Compound  Space group  Method  Remark  Result
BiTaC$_{2}$ (bismuth tantalum carbide)  R3m  PBE+D3(BJ)  -  volume of the unit cell (hexagonal axes, 12 atoms) 222.2 Å³
ThI3F  C2/m  r2SCAN+rVV10  -  volume of the unit cell 653.0 Å³; number of atoms in the cell 20; volume per atom 32.65 Å³
PbZnSe$_{2}$ (lead zinc selenide)  Pmmn  LDA  -  volume of the unit cell (Z = 2) 201.2 Å³
K$_{3}$BS$_{3}$  R3m  r2SCAN  -  volume of the unit cell (hexagonal axes) 626.0 Å³; number of atoms in the cell 21
Li-Pt-Ga compound Li$_{2}$PtGa  F$\bar{4}$3m  PBEsol  -  volume of the unit cell 217.7 Å³; number of formula units Z 4
Ru2Ni3Pt5Pd2  Imm2  HSE12  doubtful: the cells may be in different spin or electronic states, so their differences needn't come from the stated change  volume of the unit cell (24 atoms) 342.4 Å³
TiZrO4  R-3m  rigid-ion Morse (force field)  -  volume of the unit cell (hexagonal axes) 378.8 Å³; number of atoms in the cell 36
Pd-Ag-Sn compound PdAgSn$_{6}$  R$\bar{3}$  PET-OMat-S (machine-learned potential)  -  volume of the unit cell (hexagonal axes) 615.7 Å³; number of atoms in the cell 24
La$_{4}$YBiO$_{6}$ (lanthanum yttrium bismuth oxide)  C2/m  PBEsol  -  volume of the unit cell (Z = 2) 421.2 Å³
AuIn  P3m1  PBEsol  -  volume of the unit cell (4 atoms) 89.49 Å³
monoclinic Nb5TeSeS2  Cm  GFN1-xTB (tight binding)  -  volume of the unit cell (Z = 2) 309.9 Å³
Cu-In-Sn compound Cu$_{5}$In$_{4}$Sn  Cm  PET-OMat-S (machine-learned potential)  -  volume of the unit cell (20 atoms) 370.2 Å³